SrTaSO7 [Aea2, #41] was studied in r2SCAN, where its net magnetization equals 0.00 μ_B/atom. Within r2SCAN, V2WCr [Fm-3m, #225] is found to have a net magnetization of 0.00 μ_B/atom. Within LDA+U, Sr2MnSnO6 [I4/m, #87] (-1.2% (001) biaxial strain) is found to have a net magnetization of 0.30 μ_B/atom. RbPt2F11 [Ibam, #72] was studied in r2SCAN, where its net magnetization equals 0.00 μ_B/atom. Within r2SCAN, Pt3Ni5 [I-4m2, #119] is found to have a net magnetization of 0.65 μ_B/atom. GdMg3Ni8 [R3m, #160] was studied in r2SCAN, where its net magnetization equals 0.43 μ_B/atom. A (001) film of Ir6NiGa5 (t_film ≈ 13 Å, surface ∥ parent {110}_cubic) was studied in PBEsol, where its net magnetization equals 0.06 μ_B/atom. Within r2SCAN, FeNi2ZnC [P4/mmm] is found to have a net magnetization of 0.00 μ_B/atom. Within r2SCAN, BaNiZn2 [Cmcm, #63] is found to have a net magnetization of 0.00 μ_B/atom. Within r2SCAN+U, Mn(PO4)F [P-1, #2] is found to have a net magnetization of 0.43 μ_B/atom. Within PBEsol, Co3Cu3Sn2 [Pmmm, #47] is found to have a net magnetization of 0.14 μ_B/atom. Within r2SCAN, Co6Sn5Al [Cmmm, #65] (+3.6% (010) biaxial strain, out-of-plane dimension fixed) is found to have a net magnetization of 0.46 μ_B/atom. Within r2SCAN, SrRhCu [C2/m] is found to have a net magnetization of 0.03 μ_B/atom. Within r2SCAN+rVV10, ordered InAs0.6P0.4 [C2, #5] is found to have a net magnetization of 0.00 μ_B/atom. Mn2CoRh5Al8 [I4/mmm] was studied in PBEsol, where its net magnetization equals 0.21 μ_B/atom. KLiMnAs2O6 [P21] was studied in r2SCAN+U, where its net magnetization equals 0.00 μ_B/atom.